Computed values

Within DFT (r2SCAN), tetragonal Hf2ZrGe2 [P4/mbm, no. 127] is found to have a unit cell volume (Z = 2) of 190.0 Å³.

Within DFT (r2SCAN), orthorhombic Y2Ru3RhB4C2 [C222, no. 21] is found to have a unit cell volume of 296.4 Å³ and a number of atoms in the cell of 24.

Within GFN1-xTB (tight binding), trigonal Sn5SiGe6 [P3m1, no. 156] is found to have a unit-cell volume (12 atoms) of 330.5 Å³.

Within DFT (PBEsol), monoclinic Pb2SeTe [Cm, no. 8] is found to have a volume of the conventional unit cell of 740.0 Å³ and a number of atoms in the cell of 24.

PdAuAg2 [P-3m1] was studied in MACE-MPA-0 (machine-learned potential), where its conventional cell volume equals 83.70 Å³ and its number of atoms in the cell equals 4.

trigonal Al3BN4 [P3m1, no. 156] was studied in PET-OMat-S (machine-learned potential), where its unit cell volume equals 76.26 Å³, its number of atoms in the cell equals 8 and its volume per atom equals 9.532 Å³.

trigonal Na2PdC2 [P-3m1, no. 164] was studied in DFT (r2SCAN), where its conventional cell volume (5 atoms) equals 89.55 Å³.

LuCoC2 [Amm2] was studied in DFT (r2SCAN), where its volume of the unit cell equals 90.16 Å³ and its number of atoms in the cell equals 8.

monoclinic HfTi2PdNi3P4 [Pm, no. 6] was studied in PET-MAD-S 1.6 (machine-learned potential), where its cell volume equals 155.8 Å³ and its number of formula units Z equals 1.

Within DFT (r2SCAN), orthorhombic La2PdH4O2 [Cmce, no. 64] is found to have a unit cell volume of 449.6 Å³ and a number of formula units Z of 4.

triclinic GdCuAuGe24Si32P5 [P1, no. 1] was studied in DFT (r2SCAN), where its cell volume V (64 atoms) equals 1348 Å³.

trigonal PbZnSeTe [P3m1, no. 156] was studied in DFT (PBEsol), where its unit-cell volume (4 atoms) equals 125.5 Å³.

tetragonal Hg2SnPbP4 [I-4, no. 82] was studied in N12, where its unit-cell volume equals 411.1 Å³ and its number of formula units Z equals 2.

Within r²SCAN+rVV10, hexagonal BaP [P-62m, no. 189] is found to have a unit cell volume of 396.6 Å³ and a number of atoms in the cell of 12.

Na2CuSbS4 [I-4] was studied in hybrid DFT (HSE06), where its volume of the unit cell equals 394.9 Å³ and its number of formula units Z equals 2.

rhombohedral Ni3AgCu2Sn2 [R3m, no. 160] was studied in DFT (PBEsol), where its unit cell volume (hexagonal axes, Z = 3) equals 330.5 Å³ and its volume per atom equals 13.77 Å³.

hexagonal Zr2ZnN [P6_3/mmc, no. 194] was studied in DFT (r2SCAN), where its conventional cell volume equals 130.4 Å³ and its number of atoms in the cell equals 8.

Within optB86b-vdW, orthorhombic PaON [Pnma, no. 62] is found to have a unit-cell volume of 157.6 Å³ and a number of atoms in the cell of 12.

Within DFT (PBEsol), rhombohedral CdGaSbSe [R3m, no. 160] (remark: doubtful: it relaxed to a cell whose proportions differ from the given one's by over 8%) is found to have a volume of the unit cell (hexagonal axes, Z = 3) of 339.7 Å³ and a volume per atom of 28.31 Å³.

Within DFT (PBE), monoclinic TaMn3B4 [Pm, no. 6] is found to have a unit cell volume (16 atoms) of 145.0 Å³ and a volume per atom of 9.060 Å³.

Within DFT (r2SCAN), tetragonal HfIr2Si2 [I4/mmm, no. 139] is found to have a unit cell volume of 153.1 Å³ and a number of atoms in the cell of 10.

FrTlMnF5 [Pmmm] was studied in DFT (PBEsol), where its cell volume V (Z = 1) equals 162.3 Å³.

Within r²SCAN+U, monoclinic Rb4Fe2O5 [C2/c, no. 15] is found to have a volume of the unit cell (44 atoms) of 877.4 Å³.

Within r²SCAN+rVV10, Zn4SnO5 [R-3m] is found to have a unit-cell volume (hexagonal axes) of 354.3 Å³, a number of formula units Z of 3 and a volume per atom of 11.81 Å³.